First-principles data

r2SCAN run on Sr4PtAu3 in Pmm2, #25 finished: volume of the conventional unit cell (Z = 1) = 229.4 Å³
r²SCAN+rVV10 run on BiPtAlSe4 in Cmc21, #36 finished: volume of the conventional unit cell (28 atoms) = 697.5 Å³, volume per atom = 24.91 Å³
r2SCAN run on GeSi3 in Pmc21, #26 finished: volume of the conventional unit cell = 165.4 Å³, number of atoms in the cell = 8
PBEsol run on Ti3VO8 in Immm, #71 finished: volume of the conventional unit cell = 243.9 Å³, number of atoms in the cell = 24
r2SCAN run on Mn4Fe10Si4Bi5 in Cmmm, #65 finished: volume of the conventional unit cell (Z = 2) = 741.5 Å³
PBE run on Cd2ZnSe3 in Imm2, #44 finished: volume of the conventional unit cell = 330.2 Å³, number of atoms in the cell = 12
GFN1-xTB (tight binding) run on Ga5AlP2NAs3 in Pm, #6 finished: volume of the conventional unit cell (Z = 1) = 253.4 Å³
r2SCAN run on Ba9In4 in I4/m, #87 finished: volume of the conventional unit cell (Z = 2) = 1192 Å³, volume per atom = 45.86 Å³
HSE06 run on Ba2Pb in Pnma, #62 finished: volume of the conventional unit cell (12 atoms) = 546.4 Å³, volume per atom = 45.53 Å³
r²SCANh run on Hf2SnO6 in Pbcn, #60 finished: volume of the conventional unit cell (Z = 4) = 434.2 Å³
HSE06 run on Tl3OCl in Pm-3m finished: volume of the conventional unit cell = 147.2 Å³, number of formula units Z = 1
SevenNet-l3i5 (machine-learned potential) run on PdNiAuAg in Cm, #8 finished: volume of the conventional unit cell = 125.4 Å³, number of atoms in the cell = 8, volume per atom = 15.67 Å³
r2SCAN run on Y3Ir7Si4 in C2/m, #12 finished: volume of the conventional unit cell = 454.2 Å³, number of formula units Z = 2
r2SCAN run on MgSn2S2Se in Immm, #71 finished: volume of the conventional unit cell = 280.3 Å³, number of formula units Z = 2
PBEsol run on GeSi3O8 in C2 finished: volume of the conventional unit cell = 349.2 Å³, number of atoms in the cell = 24
rVV10 run on B33 HfPt in Cmcm, #63 finished: volume of the conventional unit cell = 155.1 Å³, number of formula units Z = 4
MACE-MPA-0 (machine-learned potential) run on Ti4Pt2Si3Ge in Amm2, #38 finished: volume of the conventional unit cell (20 atoms) = 298.8 Å³
r²SCAN+rVV10 run on KGaI2 in Cm finished: volume of the conventional unit cell (8 atoms) = 312.7 Å³, volume per atom = 39.09 Å³
N12 run on CoPt5Ni2 in I4/mmm, #139 finished: volume of the conventional unit cell (Z = 2) = 217.4 Å³
r2SCAN run on KYSiS4 in P21 finished: volume of the conventional unit cell (14 atoms) = 347.6 Å³, volume per atom = 24.83 Å³
LDA run on Al2PAs in P3m1 finished: volume of the conventional unit cell (12 atoms) = 254.5 Å³
PET-MAD-S 1.6 (machine-learned potential) run on rock-salt AlN finished: volume of the conventional unit cell (Z = 4) = 65.88 Å³
PBE run on MgZnTe2 in P-4m2, #115 finished: volume of the conventional unit cell (4 atoms) = 127.3 Å³
r2SCAN run on La3Tl4Sn2 in C2/m, #12 finished: volume of the conventional unit cell (Z = 2) = 553.3 Å³
PET-OMat-S (machine-learned potential) run on TiTa2WN4 in P3m1, #156 finished: volume of the conventional unit cell (Z = 1) = 84.29 Å³, volume per atom = 10.54 Å³
r²SCAN+rVV10 run on Tl4AlF7 in C2/m, #12 finished: volume of the conventional unit cell (24 atoms) = 434.9 Å³
MS2 run on NiCu2Zn in P4/mmm, #123 finished: volume of the conventional unit cell (4 atoms) = 45.44 Å³
r2SCAN run on LuGaO3 in Imma, #74 finished: volume of the conventional unit cell = 218.1 Å³, number of atoms in the cell = 20
BLYP run on Cd2SeTe in R3m, #160 finished: volume of the conventional unit cell (hexagonal axes) = 421.1 Å³, number of atoms in the cell = 12, volume per atom = 35.10 Å³
PET-OMat-S (machine-learned potential) run on Pd3AgTe in P21/m finished: volume of the conventional unit cell (Z = 2) = 175.3 Å³
HISS run on V5Ni in P2/m, #10 finished: volume of the conventional unit cell (6 atoms) = 74.92 Å³, volume per atom = 12.49 Å³
MS0 run on Sn4GaS8 in F-43m finished: volume of the conventional unit cell = 1240 Å³, number of atoms in the cell = 52, volume per atom = 23.84 Å³